First-principles data

r2SCAN run on AuPdLa6 (I4/mmm, No. 139) finished: conventional cell volume = 484.8 Å³, number of formula units Z = 2
HSE06 run on SnTi3Zr4O16 (Pmm2, No. 25) finished: conventional cell volume = 282.6 Å³, number of atoms in the cell = 24
r2SCAN run on PbSi5Ge4C2 (Cm) finished: conventional cell volume = 447.8 Å³, number of formula units Z = 2
SevenNet-0 (machine-learned potential) run on fcc copper finished: conventional cell volume (4 atoms) = 47.14 Å³
PBEsol run on tantalum pentoxide (Cmmm, No. 65) finished: conventional cell volume = 192.8 Å³, number of atoms in the cell = 14
MS2 run on AlHgCuSe3 (Cm, No. 8) finished: conventional cell volume (Z = 2) = 284.3 Å³
r2SCAN run on GaAuZr (F-43m, No. 216) finished: conventional cell volume = 245.9 Å³, number of atoms in the cell = 12
r2SCAN+rVV10 run on BiB4N4 (R-3m) finished: conventional cell volume (hexagonal axes) = 752.8 Å³, number of formula units Z = 6, volume per atom = 13.94 Å³